Ru-Ga-Al compound Ru5GaAl6 (space group Immm) / r2SCAN / unscreened plasma energy of the conduction electrons 3.45 eV / minimum unscreened plasma energy over polarizations 2.64 eV / lowest plasmon energy 22.53 eV / solar absorptivity of the opaque material 47 % / daylight transmittance of a 10 nm film 26 % / hyperbolic spectral bandwidth Δ(ħω) 0.00 eV
Mg-Pt-Ag compound Mg4Pt2Ag3 (space group C2/m) / r2SCAN / unscreened plasma energy of the conduction electrons 6.71 eV / minimum unscreened plasma energy over polarizations 6.50 eV / −ε1/ε2 at 633 nm 2.2 / solar absorptivity of the opaque material 21 % / daylight transmittance of a 10 nm film 45 % / hyperbolic spectral bandwidth Δ(ħω) 0.00 eV
O1 S1 Zr6 (space group R-3) / r2SCAN / unscreened plasma energy of the conduction electrons 2.22 eV / minimum unscreened plasma energy over polarizations 2.13 eV / lowest plasmon energy 15.55 eV / solar absorptivity of the opaque material 45 % / daylight transmittance of a 10 nm film 21 % / hyperbolic spectral bandwidth Δ(ħω) 0.00 eV
calcium zinc nitride (Ca6Zn16N) (space group Im-3m) / r2SCAN / unscreened plasma energy of the conduction electrons 3.68 eV / lowest plasmon energy 11.65 eV / −ε1/ε2 at 633 nm 0.62 / solar absorptivity of the opaque material 31 % / daylight transmittance of a 10 nm film 20 % / average interband ε₂ between 800 and 2500 nm 49
Nb2IrZn (space group Pmmm) / r2SCAN / unscreened plasma energy of the conduction electrons 5.81 eV / minimum unscreened plasma energy over polarizations 5.72 eV / lowest plasmon energy 14.92 eV / solar absorptivity of the opaque material 38 % / daylight transmittance of a 10 nm film 20 % / hyperbolic spectral bandwidth Δ(ħω) 0.00 eV
Sr-La-Ag compound SrLa2Ag6 (space group P6/mmm) / r2SCAN / unscreened plasma energy of the conduction electrons 4.22 eV / minimum unscreened plasma energy over polarizations 3.59 eV / lowest plasmon energy 9.75 eV / −ε1/ε2 at 633 nm 0.80 / solar absorptivity of the opaque material 34 % / daylight transmittance of a 10 nm film 41 %
strontium calcium tin nitride (SrCa2SnN) (space group P4/mmm) / r2SCAN+rVV10 / unscreened plasma energy of the conduction electrons 2.88 eV / minimum unscreened plasma energy over polarizations 1.98 eV / lowest plasmon energy 1.88 eV / width of the transparency window above the plasmon 0.00 eV / solar absorptivity of the opaque material 65 % / daylight transmittance of a 10 nm film 74 %
lanthanum iridium palladium germanide (LaIrPdGe2) (space group P4/nmm) / r2SCAN / unscreened plasma energy of the conduction electrons 4.16 eV / minimum unscreened plasma energy over polarizations 2.59 eV / lowest plasmon energy 13.61 eV / −ε1/ε2 at 633 nm 0.12 / solar absorptivity of the opaque material 46 % / daylight transmittance of a 10 nm film 32 %
La-Sc-Zn compound LaScZn2 (space group P4/mmm) / r2SCAN / unscreened plasma energy of the conduction electrons 3.78 eV / minimum unscreened plasma energy over polarizations 3.12 eV / lowest plasmon energy 12.23 eV / −ε1/ε2 at 633 nm 0.01 / solar absorptivity of the opaque material 41 % / daylight transmittance of a 10 nm film 22 %
Ir-Ga compound Ir2Ga (space group Cmc2_1) / r2SCAN / unscreened plasma energy of the conduction electrons 4.17 eV / minimum unscreened plasma energy over polarizations 3.25 eV / lowest plasmon energy 14.83 eV / solar absorptivity of the opaque material 39 % / daylight transmittance of a 10 nm film 15 % / hyperbolic spectral bandwidth Δ(ħω) 0.00 eV
Ag-Zn compound Ag5Zn3 (space group P4/mmm) / r2SCAN / unscreened plasma energy of the conduction electrons 8.92 eV / minimum unscreened plasma energy over polarizations 8.66 eV / −ε1/ε2 at 633 nm 6.4 / solar absorptivity of the opaque material 13 % / daylight transmittance of a 10 nm film 49 % / hyperbolic spectral bandwidth Δ(ħω) 0.00 eV
tantalum zinc germanide (Ta4ZnGe) (space group P4/mcc) / r2SCAN / unscreened plasma energy of the conduction electrons 3.57 eV / minimum unscreened plasma energy over polarizations 2.78 eV / lowest plasmon energy 19.83 eV / solar absorptivity of the opaque material 45 % / daylight transmittance of a 10 nm film 18 % / hyperbolic spectral bandwidth Δ(ħω) 0.00 eV